Computed values

the tantalum niobium nitride TaNb2N3 [P4/mmm] was studied in r2SCAN+SOC, where its cell volume equals 76.24 Å³, its number of atoms in the cell equals 6 and its volume per atom equals 12.71 Å³. Within r2SCAN+rVV10, cesium magnesium triiodide [P6_3/mmc] is found to have a unit cell volume (Z = 2) of 401.9 Å³. Within DFT (r2SCAN), diamond-cubic Ge [Fd-3m] is found to have a unit cell volume (8 atoms) of 182.6 Å³. intermetallic ErNbAl4 [F-43m] was studied in hybrid DFT (HSE06), where its cell volume (Z = 4) equals 421.3 Å³. MgLi3 [P63/mmc] was studied in PET-OMat-S (machine-learned potential), where its unit cell volume (8 atoms) equals 160.9 Å³. the potassium thallium oxide KTlO [C2/m] was studied in DFT (PBEsol), where its conventional cell volume equals 275.8 Å³ and its number of atoms in the cell equals 12. Within DFT (r2SCAN), the lithium strontium aluminum oxide Li3SrAlO4 [P-1] is found to have a unit cell volume of 387.4 Å³ and a number of formula units Z of 4. Within DFT (r2SCAN), the zirconium nitride Zr3N2 [C2/m] is found to have a unit cell volume of 292.6 Å³ and a number of formula units Z of 4. Within r2SCAN+rVV10, Ta2S4I [P3m1] is found to have a cell volume V (7 atoms) of 153.7 Å³. intermetallic TiTa2Al9 [Fmmm] was studied in EAM (force field), where its cell volume (48 atoms) equals 831.8 Å³. Within DFT (PBEsol), the titanium tin sulfide TiSn3S8 [R-3m] is found to have a volume of the unit cell (hexagonal axes, Z = 3) of 802.2 Å³. the rhenium aluminum silicide ReAlSi [C2/m] was studied in DFT (r2SCAN), where its volume of the unit cell (Z = 4) equals 161.3 Å³. Within DFT (PBEsol), the tungsten molybdenum silicide W2MoSi6 [C222] is found to have a cell volume (Z = 2) of 239.9 Å³. Within PET-MAD-S 1.6 (machine-learned potential), In6AlSb7 [I-4m2] is found to have a unit cell volume (Z = 2) of 955.6 Å³. Within PET-OMat-S (machine-learned potential), the indium gallium aluminum nitride InGaAl2N4 [Ama2] is found to have a cell volume V of 387.4 Å³, a number of formula units Z of 4 and a volume per atom of 12.11 Å³. Within hybrid DFT (HSE06), the lithium iron oxide Li2FeO2 [C2/m] is found to have a unit cell volume (Z = 2) of 89.30 Å³. stannite Cu2CdGeSe4 [I-42m] was studied in r2SCAN+rVV10, where its cell volume V equals 364.0 Å³ and its number of atoms in the cell equals 16. Within r2SCAN+D3(BJ), Rh2PdSn [I4/mmm] is found to have a unit-cell volume (8 atoms) of 121.4 Å³ and a volume per atom of 15.18 Å³. Within r2SCAN+rVV10, the sodium scandium telluride NaScTe2 [R-3m] is found to have a volume of the conventional unit cell (hexagonal axes, Z = 3) of 341.3 Å³. ThTe2I2 [C2/m] was studied in r2SCAN+rVV10, where its conventional cell volume (20 atoms) equals 806.8 Å³ and its volume per atom equals 40.34 Å³. Within DFT (r2SCAN), Hf7TiC2N2 [Pmm2] is found to have a volume of the conventional unit cell of 184.6 Å³ and a number of formula units Z of 1. manganomanganic oxide [Fdd2] was studied in DFT (PBEsol), where its cell volume V (56 atoms) equals 603.5 Å³. Within r2SCAN+rVV10, Na3SeS2 [P-62m] is found to have a unit cell volume (12 atoms) of 275.6 Å³. Lu2Hf2O7 [C2/m] was studied in DFT (PBEsol), where its cell volume equals 340.2 Å³, its number of atoms in the cell equals 22 and its volume per atom equals 15.46 Å³.